[r2SCANh] Be3N2 in P63/mmc: magnetic moment per atom = 0.0 μ_B/atom
[r2SCANh] GaSb3O6 in Cc: magnetic moment per atom = 0.0 μ_B/atom
[DFT-PBEsol] SnFe in Cmmm: magnetic moment per atom = 0.8 μ_B/atom
[r2SCAN+rVV10] Ba4AgZn in P4/mmm: magnetic moment per atom = 0.1 μ_B/atom
[DFT-r2SCAN] CuIrNi4NbTe2 in C2/m: magnetic moment per atom = 0.0 μ_B/atom
[r2SCAN+U] Co5CuLi4O12 in C2/m: magnetic moment per atom = 0.0 μ_B/atom
[r2SCAN+rVV10] Tl3Ce3TiS8 in R-3m: magnetic moment per atom = 0.1 μ_B/atom
[DFT-PBEsol] MnCsBr3 in P63/mmc, -2% biaxial strain in the (0001) plane (remark: not the ground state): magnetic moment per atom = 1.0 μ_B/atom
[DFT-PBEsol] ErYC4 in Cmmm, on the lattice of LaYC4: magnetic moment per atom = 0.4 μ_B/atom
[DFT-r2SCAN] NaGeTe2 in P2/m: magnetic moment per atom = 0.0 μ_B/atom
[r2SCAN+rVV10] C14H14B2CuN2O8S4 in P-1: magnetic moment per atom = 0.0 μ_B/atom
[DFT-r2SCAN] inverse trirutile WCr2O6 in P42/mnm: magnetic moment per atom = 0.0 μ_B/atom
[DFT-r2SCAN] Sc5ZrNi4 in P4/mmm: magnetic moment per atom = 0.0 μ_B/atom
[DFT-r2SCAN] Ga6Co5Fe in Immm: magnetic moment per atom = 0.0 μ_B/atom
[DFT-r2SCAN] EuZnH4 in Pnma: magnetic moment per atom = 1.2 μ_B/atom